zinc-doped CuGaSe2 with a dopant concentration of 10^20.7 cm⁻³, annealed at 400 °C after growth at 950 °C, an anion share of 0.9, a copper share of 1 and a hydrogen partial pressure of 10^−2 bar was studied in VASP (PBEsol), where its acceptor level E_A equals 0.0408 eV, its log₁₀ of the concentration of compensating charges in cm⁻³ equals 19.71, its log10 of the solubility limit in cm⁻³ equals 21.41 and its supersaturation of the dopant equals -0.193 eV.